Calculated properties

* Ca₂Ir₃ZnGa₄ in P4̄m2, no. 115: DFT (r2SCAN) near-Fermi-level density of states (DOS, window half-width ≈ 0.4 eV) 0.436 states/eV per atom
* Hf₆Ga₂As in P6̄2m, no. 189: DFT (r2SCAN) D(EF) with spin-orbit interaction 0.58 per eV per atom
* GeSi7 in Cm, on the lattice of SnSi7: DFT (PBEsol) minimum optical phonon frequency ω_min at the Γ point (imaginary modes negative) 98.22 cm^-1
* La₂ZnAs₄ in I4̄m2, no. 119: DFT (r2SCAN) net magnetization 0.00 μB per atom
* RbCr₅S₈ in C2/m, no. 12, at a temperature of 600 K: DFT (r2SCAN) median mean free path of heat-carrying phonons 7.0 nm, median group velocity vg of the heat carriers 2.5 km s⁻¹, median lifetime of heat-carrying phonons 2.9 ps
* Au₄Si in I4̄2m, no. 121, -4.5% [110] uniaxial strain: DFT (PBEsol) near-Fermi-level density of states (DOS, window half-width ≈ 0.2 eV) 0.129 states/eV per atom, applied uniaxial stress (σ > 0 for tension) -3.201 GPa
* La₂Ni₃AuGa₄ in P4̄m2, no. 115: DFT (r2SCAN) real relative permittivity (n² − k²) at 633 nm -6.5, ε2 at 633 nm 16
* (112̄0)-oriented InSbSnS surface in R3m, no. 160, 7.1 Å thick: DFT (PBEsol) surface electron affinity (EA) 4.04 eV